First-principles data

Cl6CsScSn (P312, No. 149) | r2SCAN+rVV10 | density of states effective mass for electrons: 31 m_e | CB effective density of states at room temperature: 4.4e+21 cm⁻³ | energy of the next conduction band above the lowest one: 0.00 eV | effective mass of a hole (m*_h): 17 m_e | effective hole mass for density of states calculations: 14 m_e | N_v at room temperature: 1.3e+21 cm⁻³
F2SSn2 (C2/m, No. 12) | r2SCAN+rVV10 | density of states effective mass for electrons: 1.0 m_e | CB effective density of states at room temperature: 2.7e+19 cm⁻³ | energy of the next conduction band above the lowest one: 0.61 eV | effective mass of a hole (m*_h): 0.71 m_e | effective hole mass for density of states calculations: 0.88 m_e | N_v at room temperature: 2.1e+19 cm⁻³
CaHf2O8W (Cmmm, No. 65) | r2SCAN meta-GGA | density of states effective mass for electrons: 1.3 m_e | CB effective density of states at room temperature: 3.6e+19 cm⁻³ | energy of the next conduction band above the lowest one: 0.48 eV | effective mass of a hole (m*_h): 2.6 m_e | effective hole mass for density of states calculations: 2.7 m_e | N_v at room temperature: 1.1e+20 cm⁻³
BrH2ISr2 (P4mm, No. 99) | r2SCAN+rVV10 | density of states effective mass for electrons: 0.79 m_e | CB effective density of states at room temperature: 1.8e+19 cm⁻³ | energy of the next conduction band above the lowest one: 0.24 eV | effective mass of a hole (m*_h): 0.79 m_e | effective hole mass for density of states calculations: 0.92 m_e | N_v at room temperature: 2.2e+19 cm⁻³
Br8CsGe2La (P-1, No. 2) | r2SCAN+rVV10 | density of states effective mass for electrons: 2.3 m_e | CB effective density of states at room temperature: 8.9e+19 cm⁻³ | energy of the next conduction band above the lowest one: 0.18 eV | effective mass of a hole (m*_h): 2.4 m_e | effective hole mass for density of states calculations: 3.2 m_e | N_v at room temperature: 1.4e+20 cm⁻³
Cl6Li2NaRh (R3, No. 146) | r2SCAN meta-GGA | density of states effective mass for electrons: 13 m_e | CB effective density of states at room temperature: 1.2e+21 cm⁻³ | energy of the next conduction band above the lowest one: 0.02 eV | effective mass of a hole (m*_h): 3.6 m_e | effective hole mass for density of states calculations: 12 m_e | N_v at room temperature: 1.1e+21 cm⁻³
Br4Ce3O4Sc (Amm2, No. 38) | r2SCAN+rVV10 | density of states effective mass for electrons: 4.9 m_e | CB effective density of states at room temperature: 2.7e+20 cm⁻³ | splitting between the lowest CB and the next like-spin CB: 0.00 eV | effective hole mass for density of states calculations: 27 m_e | N_v at room temperature: 3.5e+21 cm⁻³ | energy separation to the next valence band of the same spin: 0.00 eV
C15H18N2O (P1, No. 1) | r2SCAN+rVV10 | density of states effective mass for electrons: 2.9 m_e | CB effective density of states at room temperature: 1.3e+20 cm⁻³ | energy of the next conduction band above the lowest one: 0.26 eV | effective mass of a hole (m*_h): 5.6 m_e | effective hole mass for density of states calculations: 7.2 m_e | N_v at room temperature: 4.8e+20 cm⁻³
AgAsGeO5 (C2/c, No. 15) | r2SCAN meta-GGA | density of states effective mass for electrons: 0.32 m_e | CB effective density of states at room temperature: 4.5e+18 cm⁻³ | energy of the next conduction band above the lowest one: 2.32 eV | effective mass of a hole (m*_h): 4.3 m_e | effective hole mass for density of states calculations: 4.2 m_e | N_v at room temperature: 2.1e+20 cm⁻³
FeTiF6 (C2) | r2SCAN+U | density of states effective mass for electrons: 37 m_e | CB effective density of states at room temperature: 5.6e+21 cm⁻³ | splitting between the lowest CB and the next like-spin CB: 0.00 eV | effective hole mass for density of states calculations: 30 m_e | N_v at room temperature: 4.2e+21 cm⁻³ | energy separation to the next valence band of the same spin: 0.02 eV
CuNiGe2O6 (C2/c) | r2SCAN+U | density of states effective mass for electrons: 9.7 m_e | CB effective density of states at room temperature: 7.6e+20 cm⁻³ | splitting between the lowest CB and the next like-spin CB: 0.00 eV | effective mass of a hole (m*_h): 10 m_e | effective hole mass for density of states calculations: 10 m_e | N_v at room temperature: 8.4e+20 cm⁻³
La2S5Ti (Pnma, No. 62) | r2SCAN meta-GGA | density of states effective mass for electrons: 6.7 m_e | CB effective density of states at room temperature: 4.4e+20 cm⁻³ | energy of the next conduction band above the lowest one: 0.00 eV | effective mass of a hole (m*_h): 0.61 m_e | effective hole mass for density of states calculations: 0.66 m_e | N_v at room temperature: 1.4e+19 cm⁻³